DFT (r2SCAN) predicts that monoclinic GaPtS in No. 4 has a ΔE_hull of 117 meV atom⁻¹, a cohesive energy of 4.41 eV per atom, a ρ_calc of 9.49 g/cm³ and a formation enthalpy with spin-orbit coupling of -0.570 eV per atom. hybrid DFT (HSE06) predicts that tetragonal AuSrF₄ in No. 140 has a calculated direct gap E_g^dir of 3.11 eV and a calculated E_g^SOC of 2.95 eV. DFT (r2SCAN) predicts that monoclinic Ti₂Ca₂O₅Se₂ in No. 12 has a conduction-band density-of-states effective mass of 0.58 mₑ, an effective density of states in the conduction band at 300 K of 1.1e+19 cm^-3, an energy difference between the first and second conduction bands of 0.85 eV, a hole effective mass of 1.9 mₑ, a valence band DOS mass of 2.8 mₑ and a N_v at 300 K of 1.2e+20 cm^-3. DFT (r2SCAN) predicts that tetragonal AuIr₂Y₅ in No. 140 has an interband ε_2 at 3 eV of 9.8 and an interband ε_2 at 5 eV of 6.3. r2SCAN+rVV10 predicts that monoclinic Pb₂CoI₆ in No. 12 has a cell parameter a of 16.20 Å, a b lattice parameter of 4.319 Å, a length of lattice vector c of 10.40 Å, a ρ_calc of 5.808 g/cm³, a mean NN distance of 2.992 Å and a lattice parameter β (conventional cell) of 104.2 deg. r2SCAN with HSE06 band edges gives interstitial N in Al3O3N in R-3m (in the growth that favours it most) (remark: further charges may be stable) a formation energy E_f of the defect with charge +3 for a Fermi level at the top of the valence band of 2.10 eV, a formation energy E_f of the defect with charge +2 for a Fermi level at the top of the valence band of 2.48 eV, a formation energy E_f of the defect with charge +1 for a Fermi level at the top of the valence band of 3.61 eV, a formation energy E_f of the defect with charge 0 for a Fermi level at the top of the valence band of 6.13 eV, a formation energy E_f of the defect with charge -1 for a Fermi level at the top of the valence band of 9.46 eV and a formation energy E_f of the defect with charge -2 for a Fermi level at the top of the valence band of 13.56 eV. DFT (r2SCAN) gives monoclinic ordered GeTe₀.₂Se₀.₈ in No. 12 a ΔE_hull of 104 meV atom⁻¹, a cohesive energy of 3.28 eV per atom, a ρ_calc of 5.78 g/cm³ and a formation enthalpy with spin-orbit coupling of -0.096 eV per atom. DFT (r2SCAN) gives orthorhombic NbSrH₅ in No. 58 a conduction-band density-of-states effective mass of 1.7 mₑ, an effective density of states in the conduction band at 300 K of 5.4e+19 cm^-3, an energy difference between the first and second conduction bands of 0.00 eV, a hole effective mass of 1.9 mₑ, a valence band DOS mass of 7.4 mₑ and a N_v at 300 K of 5e+20 cm^-3.